| Crystal | Space group | Theory | Result |
|---|---|---|---|
| orthorhombic Gd2Ni2Cu | Immm | r2SCAN | convex hull distance ΔE_hull 0.0 meV atom⁻¹; atomization energy per atom 4.54 eV per atom; D(EF) 0.72 per eV per atom; unrenormalized Sommerfeld coefficient γ0 8.50 mJ/(mol K²); theoretical density 9.15 g/cc |
| hexagonal MgIn2Ga6 | P6/mmm | r2SCAN | convex hull distance ΔE_hull 136 meV atom⁻¹; atomization energy per atom 2.53 eV per atom; D(EF) 0.46 per eV per atom; unrenormalized Sommerfeld coefficient γ0 9.72 mJ/(mol K²); theoretical density 6.04 g/cc |
| tetragonal MnNi15As4 | P4/mmm | r2SCAN | convex hull distance ΔE_hull 54 meV atom⁻¹; atomization energy per atom 4.36 eV per atom; D(EF) 0.78 per eV per atom; unrenormalized Sommerfeld coefficient γ0 36.6 mJ/(mol K²); theoretical density 9.10 g/cc |
| orthorhombic Hf5B6 | Cmmm | r2SCAN | convex hull distance ΔE_hull 17 meV atom⁻¹; atomization energy per atom 7.13 eV per atom; D(EF) 0.31 per eV per atom; unrenormalized Sommerfeld coefficient γ0 8.0 mJ/(mol K²); theoretical density 11.97 g/cc; formation energy per atom including spin-orbit coupling -0.861 eV per atom |